[DFT (r2SCAN)] SiB6 (R-3m): absorption cross section per particle volume (C_abs/V) for a small sphere immersed in water, 400 to 700 nm = 18 μm²/μm³, absorption cross section per particle volume (C_abs/V) for a small sphere immersed in water, 700 to 1350 nm = 12 μm²/μm³
[DFT (r2SCAN)] MgGa (P4/mmm): absorption cross section per particle volume (C_abs/V) for a small sphere immersed in water, 400 to 700 nm = 8.5 μm²/μm³, absorption cross section per particle volume (C_abs/V) for a small sphere immersed in water, 700 to 1350 nm = 2.6 μm²/μm³
[DFT (r2SCAN)] YB12 (Fm-3m): absorption cross section per particle volume (C_abs/V) for a small sphere immersed in water, 400 to 700 nm = 11 μm²/μm³, absorption cross section per particle volume (C_abs/V) for a small sphere immersed in water, 700 to 1350 nm = 17 μm²/μm³
[DFT (r2SCAN)] Y3MgSc3Se8 (R-3m): absorption cross section per particle volume (C_abs/V) for a small sphere immersed in water, 400 to 700 nm = 8.0 μm²/μm³, absorption cross section per particle volume (C_abs/V) for a small sphere immersed in water, 700 to 1350 nm = 28 μm²/μm³
[r2SCAN+rVV10] Sr2In3Bi3 (Pmmm): absorption cross section per particle volume (C_abs/V) for a small sphere immersed in water, 400 to 700 nm = 14 μm²/μm³, absorption cross section per particle volume (C_abs/V) for a small sphere immersed in water, 700 to 1350 nm = 2.8 μm²/μm³
[DFT (r2SCAN)] SrCuAu (P-6m2): absorption cross section per particle volume (C_abs/V) for a small sphere immersed in water, 400 to 700 nm = 22 μm²/μm³, absorption cross section per particle volume (C_abs/V) for a small sphere immersed in water, 700 to 1350 nm = 12 μm²/μm³
[DFT (r2SCAN)] Mg4Ag3Al (P4/mmm): absorption cross section per particle volume (C_abs/V) for a small sphere immersed in water, 400 to 700 nm = 8.6 μm²/μm³, absorption cross section per particle volume (C_abs/V) for a small sphere immersed in water, 700 to 1350 nm = 2.5 μm²/μm³
[DFT (r2SCAN)] Ti4ZnGaN2 (P-6m2): absorption cross section per particle volume (C_abs/V) for a small sphere immersed in water, 400 to 700 nm = 15 μm²/μm³, absorption cross section per particle volume (C_abs/V) for a small sphere immersed in water, 700 to 1350 nm = 5.0 μm²/μm³
[DFT (r2SCAN)] LaIrAuSn2 (P4/nmm): absorption cross section per particle volume (C_abs/V) for a small sphere immersed in water, 400 to 700 nm = 20 μm²/μm³, absorption cross section per particle volume (C_abs/V) for a small sphere immersed in water, 700 to 1350 nm = 6.8 μm²/μm³
[DFT (r2SCAN)] Er10Ru10C19 (Cm): absorption cross section per particle volume (C_abs/V) for a small sphere immersed in water, 400 to 700 nm = 11 μm²/μm³, absorption cross section per particle volume (C_abs/V) for a small sphere immersed in water, 700 to 1350 nm = 5.4 μm²/μm³
[DFT (r2SCAN)] CaIr6Al12 (R-3m): absorption cross section per particle volume (C_abs/V) for a small sphere immersed in water, 400 to 700 nm = 14 μm²/μm³, absorption cross section per particle volume (C_abs/V) for a small sphere immersed in water, 700 to 1350 nm = 10 μm²/μm³
[DFT (r2SCAN)] VNiCuZn (P4mm): absorption cross section per particle volume (C_abs/V) for a small sphere immersed in water, 400 to 700 nm = 13 μm²/μm³, absorption cross section per particle volume (C_abs/V) for a small sphere immersed in water, 700 to 1350 nm = 4.7 μm²/μm³